First-principles data

Within DFT-r2SCAN, La<sub>5</sub>Ni<sub>5</sub>Zn<sub>2</sub> (space group C2/m) is found to have a La 5d partial density of states at the Fermi level per eV per La atom of 0.67, a La 4f partial density of states at the Fermi level per eV per La atom of 0.076, a Ni 3d partial density of states at the Fermi level per eV per Ni atom of 0.27 and a Zn 3d partial density of states at the Fermi level per eV per Zn atom of 0.009. dichromium nitride (space group P-31m) was studied in vdW-DF3-opt2, where its net spin moment equals 0.00 μB per atom. Within DFT-r2SCAN, CuSc<sub>5</sub>S<sub>8</sub> (space group F-43m) is found to have a shear modulus G of 27.9 GPa, a tensile modulus of 75.1 GPa, a ν of 0.34, a density ρ of 3.06 g/cm^3, a bulk modulus of 79.6 GPa and an A^U of 0.38. Within MACE-MPA-0 (machine-learned potential), ScCo3B2 (space group P6/mmm) (+3% uniaxial strain along [11-20]) is found to have a lowest optical phonon frequency at Γ (imaginary shown as negative) of 144.7 cm-1. CmPt<sub>2</sub> (space group Fd-3m) was studied in DFT-r2SCAN, where its ⟨V<sub>Bader</sub>⟩(Cm) equals 18.6 Å^3 and its Bader volume averaged over Pt sites equals 19.3 Å^3. Within DFT-r2SCAN, Fe<sub>5</sub>Co<sub>4</sub> (space group I4/mmm) is found to have a logarithmic derivative of the magnetic moment with respect to volume of 0.41 and a bulk modulus of 199 GPa. La<sub>3</sub>As<sub>2</sub>Se (space group Immm) was studied in r2SCAN+rVV10, where its worst-axis ρ<sub>0λ</sub> equals 29.5 ×10⁻¹⁶ Ω m². a Ni (111)/NiSi (011) stack was studied in r2SCAN+rVV10 (remark: this method failed its lab check), where its interfacial work of separation equals 3.75 J/m^2, its adhesion energy W<sub>ad</sub> (capped at twice the metal's surface energy) equals 3.75 J/m^2 and its equilibrium wetting angle θ<sub>eq</sub> equals 59 degrees. ZrTaSi (space group I4/mmm) (+4.5% shear strain between [001] and [100]) was studied in DFT-HSE06, where its lowest optical phonon frequency at Γ (imaginary shown as negative) equals 132.9 cm-1. Within DFT-r2SCAN, La<sub>2</sub>Ag<sub>2</sub>In<sub>3</sub> (space group C2/m) is found to have a Bader volume averaged over La sites of 25.3 Å^3, a Bader volume averaged over Ag sites of 25.1 Å^3 and a Bader volume averaged over In sites of 26.4 Å^3. Within DFT-r2SCAN, LaInW2O8 (space group I-4) is found to have an average volume per atom of 15.2 Å³ per atom. LaNiO<sub>3</sub> (space group R-3c) was studied in PBEsol+DMFT, where its largest paramagnetic-state d-shell local moment at long times equals 0.576 Bohr magnetons and its instantaneous d-shell moment (maximum over sites) equals 1.357 Bohr magnetons. Within r2SCAN+rVV10 with HSE06 band edges, tetragonal YPO<sub>4</sub> (100) with a hexagonal SrIn<sub>2</sub>P<sub>2</sub> (0001) overlayer is found to have a barrier height for holes going from SrIn<sub>2</sub>P<sub>2</sub> to YPO<sub>4</sub> of 4.52 eV and a barrier height for electrons going from YPO<sub>4</sub> to SrIn<sub>2</sub>P<sub>2</sub> of -2.35 eV. BaAu<sub>5</sub>Si<sub>2</sub> (space group Pnma) was studied in DFT-r2SCAN, where its frequency of the highest optical mode at q = 0 neglecting LO–TO splitting equals 351 cm-1, its min. optical phonon freq. equals 21 cm-1 and its frequency ω for in-phase motion of barium and its periodic copies equals 78.6 cm-1. Within DFT-r2SCAN, Hf<sub>6</sub>CrBi<sub>2</sub> (space group P-62m) is found to have a nearest-neighbour bond length d(Hf–Cr) of 2.64 Å and a nearest-neighbour bond length d(Hf–Bi) of 3.04 Å. CuCd<sub>2</sub>InS<sub>4</sub> (space group I-42m) (at 300 K) was studied in DFT-r2SCAN, where its a-axis lattice thermal conductivity equals 7.9 W m-1 K-1, its LTC along the b-axis equals 7.9 W m-1 K-1 and its lattice thermal conductivity along [001] equals 7.9 W m-1 K-1.